First-principles data

According to r²SCAN+U+rVV10, Cl9Fe3Na (Cc) has an energy of formation of -1.2 eV/atom.
According to DFT-r2SCAN, Ge2PbSi (Amm2) has an energy of formation of 0.2 eV/atom.
At the DFT-r2SCAN level, AuCoO2 (R-3m) shows an energy of formation of -0.9 eV/atom.
According to r²SCAN+rVV10, Cs2H5K3 (C2/m) has an energy of formation of -0.3 eV/atom.
According to DFT-PBEsol, Mn3Co5 (Pmm2) (remark: doubtful) has an energy of formation of 0.0 eV/atom.
At the PET-OMat-S (machine-learned potential) level, Ir4Rh6Ni3Pt (P1) shows an energy of formation of 0.0 eV/atom.
At the r²SCAN+rVV10 level, DyPaS4 (P2/m) shows an energy of formation of -2.0 eV/atom.
According to r²SCAN+U, Mn3O12Ra4Yb (R-3m) has an energy of formation of -2.6 eV/atom.